DFT results

We ran r2SCAN+rVV10 on scandium hafnium telluride (ScHfTe4) (space group P2/m) and found that its unit cell volume (Z = 1) is 182.5 Å³ and its volume per atom is 30.42 Å³. When gallium aluminum antimonide (GaAlSb2) (space group Ima2) is calculated with DFT-PBE, the unit cell volume is 964.0 Å³ and the number of formula units Z is 8. We ran DFT-r2SCAN on Ga2AlBP4 (space group P-42m) and found that its unit cell volume is 143.6 Å³ and its number of atoms in the cell is 8. We ran HSEsol on the Mg-Rh-Cu compound Mg4Rh3Cu (space group R-3m) and found that its unit cell volume (hexagonal axes) is 345.3 Å³ and its number of atoms in the cell is 24. We ran HSE12+SOC on pyrite-type IrO2 and found that its unit cell volume (Z = 4) is 114.4 Å³. When Al2AuCu9 (space group P-3m1) is calculated with DFT-PBEsol, the unit cell volume (Z = 1) is 147.8 Å³ and the volume per atom is 12.32 Å³. We ran DFT-r2SCAN on yttrium cobalt manganese oxide (Y2CoMnO6) (space group P21/c) and found that its unit cell volume is 217.6 Å³ and its number of atoms in the cell is 20. We ran DFT-PBEsol on CaCN2 (space group C2/m) and found that its unit cell volume (8 atoms) is 114.4 Å³. When CuAu-I-type Ga2SbAs is calculated with r2SCAN+SOC, the unit cell volume is 102.9 Å³, the number of formula units Z is 1 and the volume per atom is 25.72 Å³. When gamma-SnF2 (space group P41212) is calculated with r2SCAN+rVV10, the unit cell volume is 208.4 Å³ and the number of atoms in the cell is 12. We ran DFT-r2SCAN on B2 NiGa (space group Pm-3m) and found that its unit cell volume (2 atoms) is 23.84 Å³. We ran DFT-HSE06 on BaFeSO (space group P21/m) and found that its unit cell volume (8 atoms) is 160.0 Å³ and its volume per atom is 20.00 Å³. We ran SOGGA on BaCaSb (space group P4/nmm) and found that its unit cell volume is 212.3 Å³, its number of atoms in the cell is 6 and its volume per atom is 35.39 Å³. When LiSbO3 (space group R-3) is calculated with DFT-PBEsol, the unit cell volume (hexagonal axes) is 342.0 Å³, the number of formula units Z is 6 and the volume per atom is 11.40 Å³. When NiAs-type NiTe (space group P63/mmc) is calculated with DFT-r2SCAN, the unit cell volume (4 atoms) is 73.03 Å³. When silver hafnium fluoride (Ag2HfF6) (space group P-62m) is calculated with DFT-r2SCAN, the unit cell volume is 111.5 Å³ and the number of atoms in the cell is 9.